First-principles data

[r2SCAN] Y₄GaSnN [Cmcm, orthorhombic], Sn-119 Moessbauer spectrometry: Sn Mössbauer isomer shift with respect to CaSnO₃ or SnO₂ = 1.73 mm/s, quadrupole splitting (QS) at the Sn site = 0.53 mm/s, EFG Vzz (Sn) = -6.37 ×10²¹ V/m², asymmetry parameter of the electric field gradient at Sn = 0.01
[r2SCAN] Ti2Ta2NbRu5 [P4/mmm], Ag substituting for Ru (13-fold site), 1 in 20: electronic density of states near the Fermi level (within about 0.4 eV) = 0.517 states/eV per atom
[PBEsol] B2 RhAl, +2% equibiaxial strain in (111), other strain components zero: lowest zone-center optical phonon frequency (negative if imaginary) = 253.7 cm^-1
[r2SCAN] Ca₂Ir₃Ga [R3̄m, rhombohedral]: unscreened Drude plasma energy = 3.46 eV, lowest principal unscreened plasma frequency = 3.13 eV, first (lowest) plasmon energy = 11.54 eV, LSPR quality factor −ε′/ε″ (λ = 633 nm) = 0.34, solar energy absorption of an opaque layer = 36 %, visible light transmittance of a 10 nm film = 22 %
[r2SCAN with HSE06's shift] amorphous Si58Al28Zr14 oxynitride with 7% N (remark: a learned potential made the glass): calculated Tauc optical gap = 5.41 eV, n at 633 nm = 1.665
[r2SCAN] HfRuRh₂B [P4/mmm, tetragonal]: imaginary dielectric function ε2 (interband only) at 0.5 eV = 23, imaginary dielectric function ε2 (interband only) at 0.75 eV = 17, imaginary dielectric function ε2 (interband only) at 1 eV = 9.0, imaginary dielectric function ε2 (interband only) at 1.25 eV = 15, imaginary dielectric function ε2 (interband only) at 1.5 eV = 20, imaginary dielectric function ε2 (interband only) at 2 eV = 20
[r2SCAN] Zr₃Rh₉Sn₃Si₂ [P6̄2m, hexagonal]: D(EF) = 0.41 per eV per atom
[BLYP] Co₂PdNi [I4̄m2, tetragonal], (100) face, slab thickness = 7.3 Å (remark: doubtful: it includes the strain energy of another functional's geometry): surface energy σ = 1.59 J/m²
[PBEsol] BaAg₂PbSSe₃ [Cm, monoclinic]: average volume per atom = 26.6 Å³ per atom
[r2SCAN+rVV10] film of W₅Si₃(101) on LaCd(111): work of separation = 2.82 J/m², shortest distance across the interface = 2.82 angstrom, contact potential difference = 2.23 eV
[HSE06] Pd2AuBr6 [C2/m]: calculated band gap = 1.05 eV
[r2SCAN+rVV10] C₈H₁₄N₁₈ [P2₁/c, monoclinic]: energy above the ground-state hull = 374 meV per atom, cohesive energy Ec = 4.35 eV atom⁻¹, crystallographic density Dx = 1.62 g/cm3
[r2SCAN] SrRh2Ga5 [Immm]: elastic constant C11 = 99.4 GPa, elastic constant C12 = 62.5 GPa, elastic constant C13 = 47.5 GPa, elastic constant C22 = 123 GPa, elastic constant C23 = 66.0 GPa, elastic constant C33 = 126 GPa
[r2SCAN+rVV10] C₁₂H₁₃B₂N [P1̄, triclinic]: number of 2p electrons per carbon atom in filled states = 2.8, occupied C 2p band center relative to the valence band maximum = -5.06 eV, number of 1s electrons per hydrogen atom in filled states = 0.8, occupied H 1s band center relative to the valence band maximum = -5.15 eV, number of 2p electrons per boron atom in filled states = 2.4, occupied B 2p band center relative to the valence band maximum = -3.44 eV
[r2SCAN] Ho₂Al [Pnma, orthorhombic], (100) face, Ho-terminated, with Al beneath: WF = 3.44 eV
[GW (G0W0 from r2SCAN)] Ba₂CaC₆O₆N₆ [R3̄, rhombohedral]: calculated band gap = 7.22 eV
[r2SCAN] NiPt3 [Pmmm]: color coordinate L* = 88, color coordinate a* = -2, b* value = 5, CIELAB chroma C* = 5
[r2SCAN with HSE06 band edges] double perovskite NaLaMgTeO₆, O vacancy defect, 2e site at (0.81, 0.25, 0.99), most favorable growth conditions for the defect (remark: further charges may be stable; By its imaginary polar vibration the perfect crystal would distort at 0 K, and these numbers are for the undistorted form): formation energy with the Fermi level at midgap = 1.40 eV
[r2SCAN] La2Pt2O7 [Fd-3m]: square root of the per-axis mean-square displacement (MSD) of La at 298 K = 0.074 angstrom, square root of the per-axis mean-square displacement (MSD) of Pt at 298 K = 0.050 angstrom, square root of the per-axis mean-square displacement (MSD) of O at 298 K = 0.076 angstrom
[r2SCAN] CdH2F4 [Fddd]: bulk modulus B = 75 GPa
[r2SCAN] Ni₈CuB₂ [C2/m, monoclinic]: Ni 3d contribution to N(EF) in states per eV per Ni atom = 1.12, Cu 3d contribution to N(EF) in states per eV per Cu atom = 0.29, B 2p contribution to N(EF) in states per eV per B atom = 0.17
[r2SCAN] Sc4MgRu5 [P4/mmm]: EFG Vzz (Mg) = -0.03 ×10²¹ V/m²
[r2SCAN with spin–orbit coupling] La2O2(CN2) [P-3m1], electrons: Seebeck coefficient (1e+18 cm⁻³ doping, 900 K) = -766 uV/K, Seebeck coefficient (1e+19 cm⁻³ doping, 900 K) = -568 uV/K, Seebeck coefficient (1e+20 cm⁻³ doping, 900 K) = -370 uV/K, Seebeck coefficient (1e+21 cm⁻³ doping, 900 K) = -177 uV/K
[HSE06] wurtz-kesterite Ag₂ZnSiS₄, under uniaxial strain of -2% in the [001] direction: calculated lowest direct band-gap energy E_dir = 3.066 eV, E(ε) − E(0) = 1.494 meV per atom, longitudinal stress in uniaxial tension (+) or compression (−) = -1.103 GPa [observed: unstrained Ag2ZnSiS4 (monoclinic, Pc): band gap 3.28 eV (direct)]